Calculated properties

* TlAgBe2Te4 [I-4]: PBEsol, harmonic ratio of top to bottom frequency of the first phononic bandgap calculated with PBEsol (set to 1 when there is no gap) 2.58, PBEsol zero-point energy 33.4 meV atom⁻¹, harmonic lattice entropy at 298 K from PBEsol phonons 307.2 J/(mol K), constant-volume heat capacity at 298 K (PBEsol, harmonic approximation) 181.6 J/(mol K)